Calculated properties

compound & space group & system & functional & remark & result \\
\hline
triclinic BaO$_{8}$TaV$_{2}$ & P1, triclinic & - & r²SCAN+U and HSE06 & - & largest longitudinal e 2.59 C/m²; size of hydrostatic d 4.2 pC/N; largest longitudinal g 153 mV m/N; largest thickness coupling k2 14.6 %; largest clamped film e31f 4.27 C/m² \\
Sr2MnMoO6 & I4/m & (100) surface, ending in half a plane of O over half a plane of O and Sr2MnMoO2 & r²SCAN+U & - & tensile surface stress averaged over directions 0.5 N/m \\
P6$_{3}$/mmc Hf (10$\bar{1}$1) deposited on P2$_{1}$2$_{1}$2 As$_{2}$SO$_{6}$ (001) & - & - & r²SCAN+rVV10 & - & shortest distance across 1.97 Å; interface dipole -1.05 eV \\
monolayer MoSeS stacked on monolayer W$_{0.25}$Mo$_{0.75}$S$_{2}$ & - & - & r²SCAN+rVV10 with HSE06 band edges & this method failed a lab check: barrier for holes & hole barrier from the lower sheet into the upper 0.131 eV \\
orthorhombic MgS$_{3}$Te$_{2}$Zn$_{4}$ & Imm2, orthorhombic & - & DFT (PBEsol) & - & mean electron effective mass 0.15 m_e \\
orthorhombic RhYZr$_{2}$ & Immm, orthorhombic & - & r2SCAN meta-GGA & - & absorption of a small sphere in water (400 to 700 nm) 16 μm²/μm³; absorption of a small sphere in water (700 to 1350 nm) 4.8 μm²/μm³ \\
tetragonal CuP$_{3}$Pt$_{4}$Y$_{2}$ & P$\bar{4}$m2, tetragonal & - & r2SCAN meta-GGA & - & field gradient Vzz (Y) -1.33 ×10²¹ V/m²; field gradient's asymmetry (Y) 0.97; field gradient Vzz (Cu) 0.80 ×10²¹ V/m²; field gradient's asymmetry (Cu) 0.00; quadrupole coupling size (Cu) 4.23 MHz; highest NQR line (Cu) 2.12 MHz \\
Ba2ZnMoO6 & Fm-3m & Mo on Zn's site & r²SCAN with HSE06 band edges & - & zero phonon line (hole capture at charge +1) 3.14 eV; relaxation energy (hole capture at charge +1) 0.77 eV; mean phonon energy (hole capture at charge +1) 59 meV; lower bound on the Huang Rhys factor (hole capture at charge +1) 12.9; classical barrier to nonradiative capture (hole capture at charge +1) 1.83 eV; emission peak if radiative (hole capture at charge +1) 2.37 eV \\
orthorhombic BCoCr & Fmmm, orthorhombic & - & r2SCAN meta-GGA & - & formation energy -0.18 eV/atom \\
Fm$\bar{3}$m Co (110) deposited on Fm$\bar{3}$m Rb$_{2}$TeCl$_{6}$ (100), coincidence cell 3 & - & - & r²SCAN+rVV10 & this method failed a lab check: work of separation & work of separation 0.467 J/m² \\
hexagonal C$_{3}$GaNb$_{4}$ & P6$_{3}$/mmc, hexagonal & - & r2SCAN meta-GGA & - & lattice constant a 3.151 Å; lattice constant c 23.97 Å \\
Cu2AuBr8 & C2/m & - & r²SCAN+U+rVV10 & - & site moments (Cu) 0.27 μB \\
Li(O2)4 & R-3m & - & r²SCAN+rVV10 & - & sunlight absorbed by an opaque piece 73 %; daylight through a 10 nm film 93 %; width of hyperbolic range 0.45 eV; mean interband ε2 from 800 to 2500 nm 5.2 \\
C2/m Ni$_{3}$Sn$_{4}$ (100) deposited on R$\bar{3}$c Ga$_{2}$O$_{3}$ (01$\bar{1}$2) & - & - & r²SCAN+rVV10 & - & shortest distance across 1.98 Å \\
monoclinic O$_{3}$PbTi & C2/m, monoclinic & - & HSE06 hybrid DFT & - & calculated least direct gap 3.75 eV; calculated band gap with spin-orbit coupling 3.24 eV; calculated least direct gap with spin-orbit coupling 3.56 eV \\
amorphous Sn$_{20.6}$Al$_{11.4}$Mg$_{4.8}$O$_{63.2}$ & - & - & r²SCAN with HSE06's shift & a learned potential made the glass & refractive index at 633 nm 1.911 \\
C5H5AuClNO & P-1 & - & r²SCAN+rVV10 shifted to the HSE06 gap & - & refractive index at long wavelengths 1.90; electronic permittivity 3.62; refractive index at 589 nm 1.99; birefringence at long wavelengths 0.363; birefringence at 589 nm 0.440; Abbe number 11 \\
hexagonal Ga$_{3}$Sb$_{3}$Ti$_{10}$ & P$\bar{6}$2m, hexagonal & - & r2SCAN meta-GGA & - & mean energy of a set of vacancies 1.78 eV \\
RbGaP4O12 & C2/m & - & HSE06 hybrid DFT & - & calculated band gap 6.87 eV \\
Ca2N2S & C2/c & at 2 GPa & DFT (PBEsol) & - & volume 16.4 Å³/atom \\
cubic K$_{2}$O$_{6}$SnU & Fm$\bar{3}$m, cubic & - & r2SCAN meta-GGA & - & nearest neighbours (Sn–O) 2.07 Å; nearest neighbours (U–O) 2.08 Å; nearest neighbours (K–O) 2.93 Å \\
tetragonal Be$_{7}$Mg$_{8}$SnTe$_{16}$ & I$\bar{4}$, tetragonal & - & HSEsol & - & net magnetic moment 0.00 μB/atom \\
monoclinic Ca$_{3}$Ga$_{2}$P$_{4}$ & C2/c, monoclinic & Ca-on-Ga antisite (Ca$_{Ga}$), under the most favorable growth conditions for the defect & r²SCAN with HSE06 band edges & - & formation energy with Fermi level in mid gap 1.17 eV \\
CsPbInBr4 & I4mm & - & r²SCAN+rVV10 & - & formation energy -1.17 eV/atom \\
hexagonal Ga$_{3}$Ti$_{2}$Zr$_{3}$ & P6$_{3}$/mcm, hexagonal & neutral Ga vacancy (V$_{Ga}$), gallium-rich environment & r2SCAN meta-GGA & - & unrelaxed formation energy 3.36 eV; change of net moment 0.8 μB \\
monoclinic CuGe$_{2}$Zr$_{2}$ & C2/m, monoclinic & - & r2SCAN meta-GGA & - & elastic constant (C46) -3.5 GPa \\
monoclinic C$_{8}$H$_{6}$Br$_{2}$Cu$_{2}$N$_{4}$ & P2$_{1}$/c, monoclinic & - & r²SCAN+rVV10 & - & mean electron effective mass 4.60 m_e \\
trigonal BaMnP$_{2}$Se$_{8}$ & P$\bar{3}$, trigonal & - & r²SCAN+rVV10 & - & states at the Fermi level per eV per atom of its element (Ba 5d) 0.024; states at the Fermi level per eV per atom of its element (Mn 3d) 0.13; states at the Fermi level per eV per atom of its element (P 3p) 0.010; states at the Fermi level per eV per atom of its element (Se 4p) 0.095 \\
Fm$\bar{3}$m Au (111) deposited on Pm$\bar{3}$m ScAl$_{3}$ (111) & - & - & r²SCAN+rVV10 & - & work of separation 3.00 J/m²; shortest distance across 2.64 Å; contact potential 0.829 eV \\
monoclinic Al$_{2}$As$_{3}$B$_{2}$P & Cm, monoclinic & - & AFQMC & - & cohesive energy 4.152 eV/atom \\
orthorhombic CGe$_{2}$Nb$_{4}$ & Pbam, orthorhombic & - & r2SCAN meta-GGA & - & mean interband ε2 from 800 to 2500 nm 30 \\
monoclinic La$_{2}$O$_{13}$P$_{4}$ & C2/c, monoclinic & calculated at 300 K & r2SCAN meta-GGA & - & frequency below which heat is carried (90%) 151 cm-1 \\